Simulation summary

mTASK predicts that InGaO3 (Pcca) (fixed BiGaO3 cell) has a calculated bandgap of 2.4 eV. In the lab, unstrained InGaO3 (β-Ga2O3 type, C2/m) shows a band gap of 3.3 eV (approximate).
r2SCAN predicts that SrY3Ag4 (P4/mmm) has a partial DOS of Sr 4d states at EF per eV and Sr atom of 0.58, a partial DOS of Y 4d states at EF per eV and Y atom of 0.98 and a partial DOS of Ag 4d states at EF per eV and Ag atom of 0.058.
PBEsol predicts that Hf3SnO8 (P-43m) has a bulk modulus K of 239 GPa.
HSE06 predicts that Ce(IO3)3 (P2_1/c) has a calculated bandgap of 3.1 eV.
r2SCAN+U gives CuCrSbO6 (P4_2nm) (evaluated at temperature T = 600 K) a 3rd-order/2nd-order force ratio in percent for thermal displacements with classical statistics of 20, a % of heat-carrying phonon scattering from 4ph processes of 6 and a coherences' conductivity κC as a percentage of total lattice thermal conductivity of 10.
r2SCAN gives CrRuP (Pnma) a heat of formation of -0.6 eV atom⁻¹.
r2SCAN+rVV10 gives ThCu2P2 (P-3m1) (elements: metals) a lowest energy change on exchanging the positions of two dissimilar atoms of 3.78 eV.
HSE06 gives K4Zr5O12 (P-3m1) a calculated bandgap of 4.6 eV.
DD-RSH-CAM predicts that an O-site vacancy in Cd2(SO4)(OH)2 (C2/c) (at (0.18, 0.13, 0.8), Wyckoff 8f) (remark: further charges may be stable) has a (+2/0) transition level above the valence band of 3.88 eV and a (+2/0) transition level below the conduction band of 3.04 eV.
r2SCAN gives Eu2ZnGa (Fm-3m) a plasma frequency of 2.87 eV, an RMS Fermi velocity of 3.32 ×10⁵ m/s and a bulk resistivity × electron mean free path of 23.1 ×10⁻¹⁶ Ω m².
r2SCAN gives Mg3Ag2Bi (P4/mmm) a density of states at the Fermi level with spin-orbit coupling of 0.27 per eV per atom.
G0W0@HSE06 predicts that Ge3Se4 (P2_12_12_1) (start: HSE06) has a lowest direct QP gap from one-shot GW starting from HSE06 of 1.43 eV and a smallest vertical gap relative to the band gap Eg, both from HSE06-based G₀W₀ of 0.14 eV.
r2SCAN gives HfTiCu (P4/mmm) a resistivity–mean free path product along the worst axis of 35.0 ×10⁻¹⁶ Ω m².
HSE06 predicts that Ti3MoRu4 (Pmmm) has a calculated bandgap of 0.0 eV.
r2SCAN gives Y2PdZn16 (R3m) a plasma frequency of 3.70 eV, an RMS Fermi velocity of 4.83 ×10⁵ m/s, a bulk resistivity × electron mean free path of 19.0 ×10⁻¹⁶ Ω m², a lowest free-carrier plasma energy of 3.52 eV, a largest intraband plasma frequency of 4.05 eV and a product of resistivity and electron mean free path along the most favourable axis of 16.1 ×10⁻¹⁶ Ω m².
r2SCAN+rVV10 gives C8H6Cl2Cu2N4 (P21/c) a calculated change in the smallest direct energy gap per unit volumetric strain of 0.59 eV and a bulk modulus (K) of 20.2 GPa.